Computed values

compound & symmetry & system & theory & mean isomer shift against CaSnO3 or SnO2 [mm/s] \\
\hline
BaCu2Sn2 & P4/nmm & Sn-119 Mossbauer data & DFT-r2SCAN & 2.01 \\
tin niobate & R3m & Sn-119 Mossbauer data & DFT-r2SCAN & 3.57 \\
Sn2(PO4)2(SO4) & Cc & Sn-119 Mossbauer data & DFT-r2SCAN & -0.33 \\
TlSn5Br12 & C2/m & Sn-119 Mossbauer data & r2SCAN+rVV10 & 4.01 \\